## ordered ZnTe0.25S0.75 (#215)
HSE06 results
unit cell volume (8 atoms): 176.5 Å³

## spinel Rh2MgO4
r2SCAN results
unit cell volume (56 atoms): 624.4 Å³
volume per atom: 11.15 Å³

## MoCuAl4 (I4/mmm)
r2SCAN results
unit cell volume (12 atoms): 210.0 Å³

## PtRhW (#44)
PET-OMAD-S (machine-learned potential) results
unit cell volume (Z = 2): 87.20 Å³

## Pm2CaO4 (#55)
r2SCAN results
unit cell volume (14 atoms): 207.8 Å³

## Heusler SnTiRu2
r2SCAN results
unit cell volume (16 atoms): 244.5 Å³

## Y3Ag4SbO4S4 (#107)
SevenNet-0 (machine-learned potential) results
unit cell volume (Z = 2): 553.3 Å³
volume per atom: 17.29 Å³

## wurtzite aluminum arsenide
GFN1-xTB (tight binding) results
unit cell volume (4 atoms): 86.75 Å³

## GaNH2 (#156)
r2SCAN+rVV10 results
unit cell volume: 40.72 Å³
number of atoms in the cell: 4
volume per atom: 10.18 Å³

## SnTi2ZrS8 (#3)
rev-vdW-DF2 results
unit cell volume: 250.6 Å³
number of atoms in the cell: 12
volume per atom: 20.88 Å³

## rhombohedral antimony triselenide
LDA results
unit cell volume (hexagonal axes, 15 atoms): 383.5 Å³

## Ti2Sb (P63/mmc)
HSE03 results
unit cell volume (6 atoms): 107.4 Å³

## kesterite SnZnAg2Te4
PBEsol results
unit cell volume (Z = 2): 498.7 Å³

## Ac2O3 (P-3m1)
r2SCAN results
unit cell volume (5 atoms): 91.70 Å³

## LuYSi2 (#6)
r2SCAN results
unit cell volume (4 atoms): 83.20 Å³
volume per atom: 20.80 Å³

## Sn2Ni4K (#140)
PBE results
unit cell volume: 489.7 Å³
number of formula units Z: 4

## CrCl2 (chromium(II) chloride) (#58)
PBE results
unit cell volume (Z = 2): 153.5 Å³

## α-BaZn2As2 (Pnma)
r2SCAN results
unit cell volume (20 atoms): 463.4 Å³
volume per atom: 23.17 Å³

## Pb2Pa2Se7 (Imm2)
r2SCAN+rVV10 results
unit cell volume (Z = 2): 567.4 Å³

## Tl3Ge2Br2Cl5 (#139)
r2SCAN+rVV10 results
unit cell volume: 701.3 Å³
number of atoms in the cell: 24

## AgCo (#187)
PBEsol results
unit cell volume: 27.57 Å³
number of atoms in the cell: 2

## In3AuPt2Y3 (#189)
HSEsol results
unit cell volume: 191.7 Å³
number of formula units Z: 1
volume per atom: 21.30 Å³

## Cu2CaBaP2 (#164)
HSE06 results
unit cell volume: 125.4 Å³
number of formula units Z: 1

## Na2H2PCl (#38)
PBE+D3(BJ) results
unit cell volume: 209.7 Å³
number of formula units Z: 2

## AlPtRuNb (#119)
SevenNet-l3i5 (machine-learned potential) results
unit cell volume (Z = 2): 123.4 Å³

## In2Ba (#74)
HISS results
unit cell volume (Z = 4): 386.9 Å³

## PbAlHf4 (#97)
PBEsol results
unit cell volume (12 atoms): 252.9 Å³
volume per atom: 21.08 Å³

## LiAlS2 (I-42d)
PET-MAD-S 1.6+D3(BJ) (machine-learned potential) results
unit cell volume: 311.4 Å³
number of atoms in the cell: 16

## In2AsSb (#115)
PBE results
unit cell volume: 103.0 Å³
number of formula units Z: 1
volume per atom: 25.76 Å³

## PdTe2 (palladium ditelluride) (#205)
r2SCAN+rVV10 results
unit cell volume: 291.1 Å³
number of formula units Z: 4

## PbHg2ZnTe4 (P-4m2)
r2SCAN results
unit cell volume: 290.8 Å³
number of atoms in the cell: 8

## Al4Ru5W (#123)
PBEsol results
unit cell volume: 134.7 Å³
number of atoms in the cell: 10